DFT results

tetragonal In2AsP (space group P-4m2) was studied in PBE+D3(BJ), where its unit cell volume equals 107.3 Å³ and its number of formula units Z equals 1.

Within SG4, trigonal Mg3Cd2ZnSe6 (space group P3m1) is found to have a unit cell volume (Z = 1) of 314.0 Å³ and a volume per atom of 26.16 Å³.

C15 ZrMn2 (space group Fd-3m) was studied in PBEsol, where its unit cell volume (Z = 8) equals 332.1 Å³ and its volume per atom equals 13.84 Å³.

Cs2AgTlCl5F (space group I4mm) was studied in SevenNet-l3i5+D3(BJ) (machine-learned potential), where its unit cell volume (Z = 2) equals 565.3 Å³.

orthorhombic ordered PbS0.6Se0.4 (space group Immm) was studied in PBE, where its unit cell volume equals 563.2 Å³ and its number of atoms in the cell equals 20.

Within HSE06, tetragonal CsMg4PAs2 (space group P4/mmm) is found to have a unit cell volume (Z = 1) of 211.4 Å³ and a volume per atom of 26.42 Å³.

Within MACE-MPA-0 (machine-learned potential), hexagonal HfTaNi6 (space group P-6m2) is found to have a unit cell volume of 100.9 Å³ and a number of atoms in the cell of 8.

orthorhombic CsRbPbBrI5 (space group Imm2) was studied in PET-OMAD-S (machine-learned potential), where its unit cell volume equals 756.4 Å³, its number of atoms in the cell equals 18 and its volume per atom equals 42.02 Å³.

FeCo4Ga3 (space group Pmmm) was studied in r²SCAN (remark: doubtful), where its unit cell volume equals 93.38 Å³, its number of atoms in the cell equals 8 and its volume per atom equals 11.67 Å³.

monoclinic Mg4Cu2AuGe (space group C2/m) was studied in r²SCAN, where its unit cell volume equals 263.6 Å³, its number of atoms in the cell equals 16 and its volume per atom equals 16.48 Å³.

monoclinic Ta2IrAl5 (space group C2/m) was studied in PET-OMat-S (machine-learned potential), where its unit cell volume (Z = 2) equals 257.5 Å³ and its volume per atom equals 16.09 Å³.

Within r²SCAN+SOC, tetragonal Pd9AgBi2 (space group P4/mmm) is found to have a unit cell volume of 199.5 Å³ and a number of formula units Z of 1.

tetragonal Ba2ZnN2 (space group I4/mmm) was studied in r²SCAN, where its unit cell volume (10 atoms) equals 224.9 Å³.

Tl2AgAl3Si3O12 (space group Cc) was studied in r²SCAN, where its unit cell volume (Z = 4) equals 1485 Å³.

Within PBEsol, millerite (NiS) (space group R3m) is found to have a unit cell volume (hexagonal axes) of 237.4 Å³ and a number of atoms in the cell of 18.

Ruddlesden-Popper SrSm2Al2O7 was studied in r²SCAN, where its unit cell volume (24 atoms) equals 274.3 Å³.

InHfTaO6 (space group P21) was studied in PBE, where its unit cell volume equals 227.5 Å³, its number of formula units Z equals 2 and its volume per atom equals 12.64 Å³.

Within LDA, SrO2 (space group Immm) is found to have a unit cell volume (Z = 2) of 86.61 Å³.

hexagonal close-packed lutetium was studied in HSE12, where its unit cell volume (2 atoms) equals 61.84 Å³.

Within r²SCAN+rVV10, rhombohedral BiGeTe3 (space group R3m) is found to have a unit cell volume (hexagonal axes) of 462.1 Å³ and a number of formula units Z of 3.

Within SevenNet-0 (machine-learned potential), PtNiAl2 (space group I-4m2) is found to have a unit cell volume of 108.2 Å³ and a number of atoms in the cell of 8.

monoclinic In4GaAsSb4 (space group Cm) was studied in PBEsol, where its unit cell volume equals 639.6 Å³ and its number of formula units Z equals 2.

Within PBE0, monoclinic Li2ZrO3 (space group C2/c) is found to have a unit cell volume (Z = 4) of 242.2 Å³.

monoclinic Au2HgSiS3Te (space group Cm) was studied in PBEsol (remark: doubtful: it relaxed to a cell whose proportions differ from the given one's by over 8%), where its unit cell volume equals 377.8 Å³ and its number of atoms in the cell equals 16.

Cs2NaLuCl6 double perovskite was studied in PBE, where its unit cell volume equals 1269 Å³ and its number of atoms in the cell equals 40.

Within LDA, tetragonal BaCaPt2N2 (space group P-4m2) is found to have a unit cell volume of 107.0 Å³ and a number of formula units Z of 1.

matlockite-type BaFCl (space group P4/nmm) was studied in PET-OMAD-S (machine-learned potential), where its unit cell volume equals 136.1 Å³, its number of formula units Z equals 2 and its volume per atom equals 22.69 Å³.

tetragonal Cu5Ta2S8 (space group I-42m) was studied in r²SCAN+rVV10, where its unit cell volume equals 623.7 Å³ and its number of atoms in the cell equals 30.

V2Ti3Hf2N7 (space group R3m) was studied in PET-OMat-S (machine-learned potential), where its unit cell volume (hexagonal axes, 42 atoms) equals 419.3 Å³.

monoclinic BaSc2Si3O10 (space group P21/m) was studied in r²SCAN, where its unit cell volume (Z = 2) equals 398.1 Å³.

Ti2Ru3Al (space group P4/mmm) was studied in N12, where its unit cell volume equals 83.00 Å³ and its number of atoms in the cell equals 6.

BaTm2Te4 (space group Pnma) was studied in r²SCAN+rVV10, where its unit cell volume (28 atoms) equals 964.3 Å³.